crystal	symmetry	case	theory	remark	result
cubic VN(100)/CsCl-type HoMg(100)	-	-	r²SCAN+rVV10	-	work of separation (WoS) 2.61 J/m²; closest atomic contact across the interface 2.22 angstrom; contact potential difference (CPD) 0.526 eV
GeSi	C2/m	-	r2SCAN meta-GGA	-	bulk elastic modulus 79 GPa
tetragonal ordered Hg0.5Cd0.5Te	P-4m2	vacancy on the Cd sublattice	HSE06 hybrid DFT	further charges may be stable	(+2/0) transition level above the valence band 0.10 eV; (+2/0) transition level below the conduction band 0.62 eV; (0/-2) transition level above the valence band 0.38 eV; (0/-2) transition level below the conduction band 0.34 eV
monoclinic LaYNBr3	C2/m	-	r²SCAN+rVV10 shifted to the HSE06 gap	-	lowest photon energy with direct absorption coefficient α_dir ≥ 1 μm⁻¹ 3.54 eV; calculated absorption onset relative to the band gap 0.71 eV; lowest photon energy with direct absorption coefficient α_dir ≥ 10 μm⁻¹ 4.11 eV; direct contribution to the absorption coefficient at 589 nm 0.00 per μm; theoretical maximum power conversion efficiency of a 0.5 μm thick solar cell from direct absorption 0.8 %
MnHfO3	R-3	at 300 K	r²SCAN+U	-	median free path ℓ of the phonons that carry heat 65 nm; thermal-conductivity-weighted median phonon group velocity 2.8 km s⁻¹; κ-weighted median phonon relaxation time 18 ps
cubic perovskite lanthanum aluminate	-	Al 2p core level, reference: aluminium, in space group 225	r2SCAN meta-GGA	-	E_B measured from E_VBM 71.76 eV; chemical shift of the core level -0.94 eV; initial-state component of the XPS chemical shift -3.09 eV; core-hole screening contribution to the binding energy shift 2.14 eV
Na2UW2O10	P-1	-	r2SCAN meta-GGA	-	electron effective mass m_n* (density of states) 20 m₀; effective density of states in the conduction band at 300 K 2.2e+21 cm⁻³; splitting between the lowest and second-lowest conduction bands 0.00 eV; hole eff. mass 3.9 m₀; hole density-of-states effective mass 3.7 m₀; VB effective density of states at 300 K 1.8e+20 cm⁻³
tetragonal Sr3Te2S	I4/mmm	-	r²SCAN+rVV10	-	ratio of bulk to shear moduli (K/G) 1.54; longitudinal sound velocity 4.08 km s⁻¹; transverse elastic wave velocity v_t 2.41 km s⁻¹; average speed of sound 2.67 km s⁻¹; T_D 245 K; κ_ph,min 0.47 W m-1 K-1
rhombohedral lanthanum iridium bromide (La4Ir2Br)	R-3m	-	r²SCAN+rVV10	-	ħω_p 2.28 eV; rms electron group velocity at E_F 3.24 ×10⁵ m/s; interconnect figure of merit ρλ 32.6 ×10⁻¹⁶ Ω m²; minimum plasma energy ħω_p 1.44 eV; Drude plasma energy (maximum over directions) 2.60 eV; ρ × λ (best axis) 26.0 ×10⁻¹⁶ Ω m²
tetragonal Ru-Rh compound RuRh3	I4/mmm	-	r²SCAN+D3(BJ)-ATM	-	near-Fermi-level density of states (DOS, window half-width ≈ 0.2 eV) 1.171 states/eV per atom; Fermi-surface average of v_F 5.038 10⁵ m/s
monoclinic calcium lanthanum niobium oxide (Ca2LaNbO6)	Pc	-	r²SCAN shifted to the HSE06 gap	-	n(589 nm) at 16° from c 2.04; n_b(589 nm) 2.08; n (λ = 589 nm, E at 18° to a) 2.08
chalcopyrite silver aluminum sulfide	-	-	r2SCAN meta-GGA	-	elastic constant C11 92.3 GPa; elastic constant C12 61.4 GPa; elastic constant C13 61.4 GPa; elastic constant C33 82.8 GPa; elastic constant C44 24.1 GPa; elastic constant C66 32.0 GPa